Computed values

Calculations on monoclinic Sr$_2$GaSn$_2$ (space group C2/m) with r²SCAN yield a Fermi-level DOS projected onto Sr 4d orbitals (per eV per Sr atom) of 0.22, a Fermi-level DOS projected onto Ga 4s orbitals (per eV per Ga atom) of 0.048, a Fermi-level DOS projected onto Ga 4p orbitals (per eV per Ga atom) of 0.13, a Fermi-level DOS projected onto Sn 5s orbitals (per eV per Sn atom) of 0.022 and a Fermi-level DOS projected onto Sn 5p orbitals (per eV per Sn atom) of 0.24.

With r²SCAN, we obtain for monoclinic Zn$_{11}$GaSn (space group C2/m) a Fermi-level DOS projected onto Zn 3d orbitals (per eV per Zn atom) of 0.008, a Fermi-level DOS projected onto Ga 4s orbitals (per eV per Ga atom) of 0.12, a Fermi-level DOS projected onto Ga 4p orbitals (per eV per Ga atom) of 0.31, a Fermi-level DOS projected onto Sn 5s orbitals (per eV per Sn atom) of 0.028 and a Fermi-level DOS projected onto Sn 5p orbitals (per eV per Sn atom) of 0.34.

Calculations on monoclinic AgAuSe$_2$ (space group C2/m) with r²SCAN yield a Fermi-level DOS projected onto Ag 4d orbitals (per eV per Ag atom) of 0.057, a Fermi-level DOS projected onto Au 5d orbitals (per eV per Au atom) of 0.066 and a Fermi-level DOS projected onto Se 4p orbitals (per eV per Se atom) of 0.18.

With r²SCAN, we obtain for MgIn (space group R-3m) a Fermi-level DOS projected onto In 5s orbitals (per eV per In atom) of 0.10 and a Fermi-level DOS projected onto In 5p orbitals (per eV per In atom) of 0.44.